First-principles data

Task: estimate the r²SCAN result for CoFeSi<sub>4</sub> (space group I422, tetragonal).
Answer: unit-cell volume 142.9 Å³ and number of atoms in the cell 12

Q: What does r²SCAN give for Ga<sub>4</sub>CoFe<sub>2</sub> (space group I4/mmm, tetragonal)?
A: The cell volume (14 atoms) is 180.1 Å³ and the volume per atom is 12.86 Å³.

Task: estimate the HSE06 result for AlHf<sub>2</sub>N<sub>3</sub> (space group Immm, orthorhombic).
Answer: unit cell volume 127.5 Å³, number of atoms in the cell 12 and volume per atom 10.62 Å³

Task: estimate the SevenNet-0+D3(BJ) (machine-learned potential) result for LiNbRuPb (space group F-43m).
Answer: unit cell volume 257.7 Å³ and number of formula units Z 4

Q: What does SevenNet-0 (machine-learned potential) give for rutile MoO<sub>2</sub>?
A: The cell volume V is 73.15 Å³ and the number of atoms in the cell is 6.

Q: What does r2SCAN+U+rVV10 give for ZrFeF<sub>7</sub> (space group Fddd, orthorhombic)?
A: The unit cell volume (144 atoms) is 1832 Å³.

Task: estimate the r²SCAN result for Zn<sub>4</sub>Y<sub>3</sub>Sr (space group P4/mmm, tetragonal).
Answer: conventional cell volume (Z = 1) 191.8 Å³

Q: What does PBEsol give for L12 Al<sub>3</sub>Nb?
A: The cell volume is 62.38 Å³ and the number of atoms in the cell is 4.

Q: What does r²SCAN give for cubic BAs?
A: The volume of the unit cell (8 atoms) is 109.5 Å³ and the volume per atom is 13.69 Å³.

Task: estimate the HSE06 result for CuAu-type GaCuSe<sub>2</sub>.
Answer: cell volume 88.44 Å³ and number of formula units Z 1

Task: estimate the PBE result for Hg<sub>5</sub>Se<sub>2</sub>Te<sub>3</sub> (space group C2, monoclinic).
Answer: cell volume V 687.7 Å³ and number of atoms in the cell 20

Task: estimate the PBEsol result for CuFeHf<sub>4</sub>P<sub>2</sub> (space group Pm, monoclinic).
Answer: volume of the conventional unit cell 127.5 Å³ and number of formula units Z 1

Q: What does r2SCAN+rVV10 give for Ti3MoNi2 (space group P4/mmm)?
A: The cell volume (6 atoms) is 84.26 Å³ and the volume per atom is 14.04 Å³.

Task: estimate the LDA result for ScK<sub>2</sub>CsP<sub>2</sub>O<sub>8</sub> (space group P-3m1, trigonal).
Answer: volume of the unit cell (Z = 1) 195.3 Å³

Q: What does r²SCAN give for Sn<sub>2</sub>ZnAgBa<sub>2</sub> (space group P-6m2, hexagonal)?
A: The volume of the conventional unit cell is 194.9 Å³ and the number of formula units Z is 1.

Task: estimate the PBEsol result for RhCo2Ir2Al5 (space group P4/mmm).
Answer: unit cell volume 125.1 Å³ and number of atoms in the cell 10

Task: estimate the r²SCAN result for Zr<sub>2</sub>NiN<sub>2</sub> (space group I4/mmm, tetragonal).
Answer: cell volume V (10 atoms) 120.7 Å³ and volume per atom 12.07 Å³

Task: estimate the MACE-MPA-0 (machine-learned potential) result for Al<sub>3</sub>NSb<sub>2</sub> (space group P3m1, trigonal) (remark: doubtful: it relaxed to a cell whose proportions differ from the given one's by over 8%).
Answer: cell volume 130.0 Å³ and number of atoms in the cell 6

Q: What does LDA give for Al<sub>2</sub>BiScO<sub>6</sub> (space group R3, rhombohedral)?
A: The cell volume V (hexagonal axes) is 300.5 Å³ and the number of formula units Z is 3.

Q: What does r²SCAN give for Ba<sub>2</sub>BO<sub>3</sub>Cl (space group P-3m1, trigonal)?
A: The unit cell volume (Z = 2) is 280.6 Å³.

Task: estimate the PET-OMat-S (machine-learned potential) result for rock-salt LaAs (space group Fm-3m, cubic).
Answer: unit cell volume (8 atoms) 237.8 Å³

Task: estimate the r²SCAN result for PdY<sub>2</sub>Te (space group R-3m, rhombohedral).
Answer: unit cell volume (hexagonal axes, 12 atoms) 325.4 Å³ and volume per atom 27.11 Å³

Task: estimate the PET-MAD-S 1.6 (machine-learned potential) result for LaRuSi (space group P4/nmm).
Answer: conventional cell volume 129.1 Å³ and number of formula units Z 2

Task: estimate the r²SCAN result for AlTi<sub>3</sub>C (space group P4/mbm, tetragonal).
Answer: volume of the unit cell 144.6 Å³ and number of formula units Z 2